Simulation summary

Ba1 Bi1 O14 P4 Rb3 [P21, No. 4] by r2SCAN => elastic constant C11 53.3 GPa, elastic constant C12 25.1 GPa, elastic constant C13 22.1 GPa, elastic constant C22 74.1 GPa, elastic constant C23 26.3 GPa, elastic constant C33 52.6 GPa
Nb2 Si2 Ti1 [P4/mbm, No. 127] by r2SCAN => elastic constant C11 370 GPa, elastic constant C12 101 GPa, elastic constant C13 115 GPa, elastic constant C33 325 GPa, elastic constant C44 149 GPa, elastic constant C66 129 GPa
Y6GaSe3S2 [C2/m] by r2SCAN => elastic constant C11 143 GPa, elastic constant C12 40.1 GPa, elastic constant C13 55.8 GPa, elastic constant C22 142 GPa, elastic constant C23 55.9 GPa, elastic constant C33 127 GPa
AgScTiS4 [Imma] by r2SCAN => elastic constant C44 33.3 GPa, elastic constant C55 36.7 GPa, elastic constant C66 17.2 GPa
Sc2 Y1 Zn1 [Immm, No. 71] by r2SCAN => elastic constant C44 29.9 GPa, elastic constant C55 49.4 GPa, elastic constant C66 46.0 GPa
Y3PdZn3Ge2 [P-62m] by r2SCAN => elastic constant C11 138 GPa, elastic constant C12 39.5 GPa, elastic constant C13 82.7 GPa, elastic constant C33 145 GPa, elastic constant C44 76.1 GPa
Mo1 S2 Se4 Te2 W3 [P3m1, No. 156] by r²SCAN+rVV10 => elastic constant C11 195 GPa, elastic constant C12 43.7 GPa, elastic constant C13 11.4 GPa, elastic constant C33 50.1 GPa, elastic constant C44 16.0 GPa, elastic constant C14 -0.1 GPa
Ru2 Ti3 [P4/mmm, No. 123] by r2SCAN => elastic constant C11 385 GPa, elastic constant C12 102 GPa, elastic constant C13 110 GPa, elastic constant C33 308 GPa, elastic constant C44 88.0 GPa, elastic constant C66 73.7 GPa
Pd2 Y1 Zn2 [P21/m, No. 11] by r2SCAN => elastic constant C44 26.0 GPa, elastic constant C55 23.0 GPa, elastic constant C66 19.3 GPa, elastic constant C15 -4.2 GPa, elastic constant C25 13.2 GPa, elastic constant C35 -10.2 GPa
As2 O7 Ti1 [P21/c, No. 14] by r2SCAN => elastic constant C11 92.5 GPa, elastic constant C12 25.1 GPa, elastic constant C13 -17.1 GPa, elastic constant C22 65.5 GPa, elastic constant C23 10.7 GPa, elastic constant C33 88.8 GPa
Ni2Pt2Cu3 [C2/m] by r2SCAN => elastic constant C11 307 GPa, elastic constant C12 171 GPa, elastic constant C13 140 GPa, elastic constant C22 255 GPa, elastic constant C23 172 GPa, elastic constant C33 290 GPa
La1 Mn1 Zn11 [C2/m, No. 12] by r2SCAN => elastic constant C46 1.4 GPa
NbVP [Pnma] by r2SCAN => elastic constant C44 153 GPa, elastic constant C55 109 GPa, elastic constant C66 149 GPa
B5 La2 Ru3 [C2, No. 5] by r2SCAN => elastic constant C44 97.0 GPa, elastic constant C55 41.0 GPa, elastic constant C66 51.8 GPa, elastic constant C15 -9.2 GPa, elastic constant C25 2.4 GPa, elastic constant C35 -21.7 GPa
Ag1 Ba1 F7 Zn1 [P21/c, No. 14] by r2SCAN => elastic constant C11 76.5 GPa, elastic constant C12 48.6 GPa, elastic constant C13 42.4 GPa, elastic constant C22 91.4 GPa, elastic constant C23 41.3 GPa, elastic constant C33 104 GPa
B2 Ni1 Pt3 [Pm, No. 6] by r2SCAN => elastic constant C46 -8.8 GPa
Cu2 Hf1 Pd9 [P4/mmm, No. 123] by r2SCAN => elastic constant C11 223 GPa, elastic constant C12 153 GPa, elastic constant C13 161 GPa, elastic constant C33 216 GPa, elastic constant C44 88.4 GPa, elastic constant C66 77.6 GPa
Br10 Pd1 Y6 [P-1, No. 2] by r²SCAN+rVV10 => elastic constant C44 14.0 GPa, elastic constant C55 12.8 GPa, elastic constant C66 13.5 GPa, elastic constant C14 0.7 GPa, elastic constant C15 0.5 GPa, elastic constant C16 -0.6 GPa
Ni3Pt [P63/mmc] by r2SCAN => elastic constant C11 339 GPa, elastic constant C12 158 GPa, elastic constant C13 126 GPa, elastic constant C33 356 GPa, elastic constant C44 58.2 GPa
C8H13I2NO [P21, No. 4] by r²SCAN+rVV10 => elastic constant C44 1.5 GPa, elastic constant C55 9.0 GPa, elastic constant C66 4.7 GPa, elastic constant C15 3.9 GPa, elastic constant C25 0.4 GPa, elastic constant C35 0.8 GPa
O1 S4 Sr5 [I4, No. 79] by r²SCAN+rVV10 => elastic constant C16 -9.5 GPa
Be1 Cd3 S4 [P-43m, No. 215] by r2SCAN => elastic constant C11 88.5 GPa, elastic constant C12 57.9 GPa, elastic constant C44 32.9 GPa
Cu1 Na1 O2 [C2/m, No. 12] by r2SCAN => elastic constant C11 77.5 GPa, elastic constant C12 30.8 GPa, elastic constant C13 42.5 GPa, elastic constant C22 330 GPa, elastic constant C23 61.6 GPa, elastic constant C33 159 GPa
Cu1 Y1 Zn11 [C2/m, No. 12] by r2SCAN => elastic constant C44 84.7 GPa, elastic constant C55 60.2 GPa, elastic constant C66 55.5 GPa, elastic constant C15 1.7 GPa, elastic constant C25 0.0 GPa, elastic constant C35 -2.1 GPa
VFe4Ir [C2/m] by r2SCAN => elastic constant C11 281 GPa, elastic constant C12 139 GPa, elastic constant C13 121 GPa, elastic constant C22 291 GPa, elastic constant C23 138 GPa, elastic constant C33 318 GPa
Ca1 O1 [P63/mmc, No. 194] by r2SCAN => elastic constant C11 217 GPa, elastic constant C12 67.1 GPa, elastic constant C13 53.3 GPa, elastic constant C33 256 GPa, elastic constant C44 58.0 GPa
In2 Mg6 N1 [Fm-3m, No. 225] by r2SCAN => elastic constant C11 68.9 GPa, elastic constant C12 48.5 GPa, elastic constant C44 40.4 GPa
Co2 Fe8 Ga1 [C2/m, No. 12] by r2SCAN => elastic constant C44 128 GPa, elastic constant C55 123 GPa, elastic constant C66 131 GPa, elastic constant C15 36.5 GPa, elastic constant C25 4.5 GPa, elastic constant C35 -34.1 GPa
C6H8Na2O11S2 [P-1, No. 2] by r²SCAN+rVV10 => elastic constant C24 7.4 GPa, elastic constant C25 -5.1 GPa, elastic constant C26 9.1 GPa, elastic constant C34 -7.5 GPa, elastic constant C35 -5.3 GPa, elastic constant C36 2.1 GPa
Cu1 Eu1 [Pnma, No. 62] by r2SCAN => elastic constant C11 56.3 GPa, elastic constant C12 29.0 GPa, elastic constant C13 25.4 GPa, elastic constant C22 66.8 GPa, elastic constant C23 30.0 GPa, elastic constant C33 50.8 GPa
ordered YGe0.25Si0.75 [Pmm2, No. 25] by r2SCAN => elastic constant C44 61.7 GPa, elastic constant C55 49.4 GPa, elastic constant C66 103 GPa
Al2 S1 Se2 [Imm2, No. 44] by r²SCAN+rVV10 => elastic constant C44 28.4 GPa, elastic constant C55 29.7 GPa, elastic constant C66 10.8 GPa